DFT results

crystal & symmetry & case & method & remark & result \\
\hline
V$_8$C$_7$ & P4$_3$32, no. 212 & isolated Bi impurity & DFT (r2SCAN) & it replaces V & enthalpy of solution at saturation 7.71 eV; volume change ΔV 11.4 Å³ per solute atom \\
HfCrP & Pnma & dilute La solute & DFT (r2SCAN) & it replaces Hf & enthalpy of solution at saturation 2.70 eV; volume change ΔV 16.2 Å³ per solute atom \\
Ti4GeSi3 & P21/m & dilute Co solute & DFT (r2SCAN) & it replaces Ge & enthalpy of solution at saturation 1.83 eV; volume change ΔV -2.4 Å³ per solute atom; impurity moment μ$_{imp}$ 1.1 μB \\
SrPtIn & Pnma, no. 62 & isolated Si impurity & DFT (r2SCAN) & it replaces In & enthalpy of solution at saturation 0.87 eV; volume change ΔV -8.0 Å³ per solute atom \\
TaW$_7$ & P4/mmm, no. 123 & isolated Sn impurity & DFT (r2SCAN) & it replaces W & enthalpy of solution at saturation 1.63 eV; volume change ΔV 3.8 Å³ per solute atom \\
delta-NbN & - & isolated Co impurity & DFT (r2SCAN) & it replaces Nb & enthalpy of solution at saturation 1.13 eV; volume change ΔV -2.7 Å³ per solute atom; impurity moment μ$_{imp}$ 2.0 μB \\
MgAg$_2$In & Fm$\bar{3}$m, no. 225 & isolated La impurity & DFT (r2SCAN) & it replaces Mg & enthalpy of solution at saturation 1.88 eV; volume change ΔV 25.1 Å³ per solute atom \\
Ti$_6$O & P$\bar{3}$1c, no. 163 & dilute Mg at the Ti position & DFT (r2SCAN) & - & enthalpy of solution at saturation 0.93 eV; volume change ΔV 2.3 Å³ per solute atom \\
Ti8AlC4 & I4/m & dilute Cu solute & DFT (r2SCAN) & it replaces Al & enthalpy of solution at saturation 0.69 eV; volume change ΔV -2.5 Å³ per solute atom \\
Ti2AlN & P63/mmc & dilute Bi solute & DFT (r2SCAN) & it replaces Al & enthalpy of solution at saturation 0.30 eV; volume change ΔV 5.3 Å³ per solute atom \\
WFe2P12 & Pbcn & dilute Si solute & DFT (r2SCAN) & it replaces Fe & enthalpy of solution at saturation 0.33 eV; volume change ΔV 8.3 Å³ per solute atom \\
D8m Mo$_5$Si$_3$ & - & isolated Pd impurity & DFT (r2SCAN) & it replaces Mo & enthalpy of solution at saturation 1.08 eV; volume change ΔV 0.3 Å³ per solute atom \\
stannite-type Cu$_2$HgSnSe$_4$ & - & dilute C at the Se position & DFT (r2SCAN) & - & enthalpy of solution at saturation 3.61 eV; volume change ΔV -24.6 Å³ per solute atom \\
ZrCuGe$_2$ & P4/nmm, no. 129 & isolated Sb impurity & DFT (r2SCAN) & it replaces Ge & enthalpy of solution at saturation 0.02 eV; volume change ΔV 7.6 Å³ per solute atom \\
L10 CoPt & P4/mmm, no. 123 & isolated Si impurity & DFT (r2SCAN) & it replaces Co & enthalpy of solution at saturation 0.73 eV; volume change ΔV 3.2 Å³ per solute atom \\
CrB-type NiB & - & isolated Al impurity & DFT (r2SCAN) & it replaces Ni & enthalpy of solution at saturation 1.86 eV; volume change ΔV 4.0 Å³ per solute atom \\
MnCo$_2$Ga$_8$ & Cmmm, no. 65 & isolated Sn impurity & DFT (r2SCAN) & it replaces Ga & enthalpy of solution at saturation 0.21 eV; volume change ΔV 6.9 Å³ per solute atom \\
Zr$_2$Co$_2$In & P4/mbm, no. 127 & isolated La impurity & DFT (r2SCAN) & it replaces Zr & enthalpy of solution at saturation 1.86 eV; volume change ΔV 10.9 Å³ per solute atom \\
Ti3O & P-31c & dilute Ba solute on Ti's site & DFT (r2SCAN) & - & enthalpy of solution at saturation 4.99 eV; volume change ΔV 11.6 Å³ per solute atom \\
beta-Mn-type Mo$_3$Al$_2$C & - & isolated Co impurity & DFT (r2SCAN) & it replaces Al & enthalpy of solution at saturation 0.08 eV; volume change ΔV -3.4 Å³ per solute atom; impurity moment μ$_{imp}$ 0.7 μB \\
C49-TiSi$_2$ & - & isolated Zr impurity & DFT (r2SCAN) & it replaces Ti & enthalpy of solution at saturation 0.36 eV; volume change ΔV 7.6 Å³ per solute atom \\
Ta$_3$S$_2$ & Aem2, no. 39 & isolated Se impurity & DFT (r2SCAN) & it replaces S & enthalpy of solution at saturation 0.08 eV; volume change ΔV 3.1 Å³ per solute atom \\
tetragonal Pt$_2$Si & - & isolated Bi impurity & DFT (r2SCAN) & it replaces Si & enthalpy of solution at saturation 1.93 eV; volume change ΔV 16.7 Å³ per solute atom \\
LuPt$_2$Si & Pnma, no. 62 & isolated Ga impurity & DFT (r2SCAN) & it replaces Si & enthalpy of solution at saturation -0.01 eV; volume change ΔV 3.1 Å³ per solute atom \\